Calculated properties

compound & space group & theory & result \\
\hline
francium sodium cobalt fluoride (Fr$_{2}$NaCoF$_{6}$) & C2/m & r²SCAN+U & volume of the unit cell (Z = 4) 708.4 Å³ \\
manganese titanium oxide (MnTiO$_{4}$) & Pmn2$_{1}$ & r²SCAN+U & unit cell volume 118.3 Å³; number of atoms in the cell 12 \\
Cs2SnF6 & P-3m1 & r²SCAN+rVV10 & cell volume V 167.0 Å³; number of atoms in the cell 9; volume per atom 18.55 Å³ \\
lanthanum iron rhodium telluride (La$_{2}$FeRhTe$_{6}$) & P-3m1 & r²SCAN+rVV10 & volume of the unit cell 301.1 Å³; number of formula units Z 1 \\
3C-gallium phosphide & - & PBE & unit-cell volume 166.7 Å³; number of formula units Z 4 \\
C$_{10}$H$_{16}$ClNO & P2$_{1}$ & r²SCAN+rVV10 & unit-cell volume 519.7 Å³; number of formula units Z 2; volume per atom 8.960 Å³ \\
potassium lead cerium bromide (K$_{2}$PbCeBr$_{8}$) & P2/m & r²SCAN+rVV10 & cell volume (Z = 1) 451.2 Å³; volume per atom 37.60 Å³ \\
MoZrCN & P-3m1 & PBE & volume of the unit cell 93.12 Å³; number of atoms in the cell 8; volume per atom 11.64 Å³ \\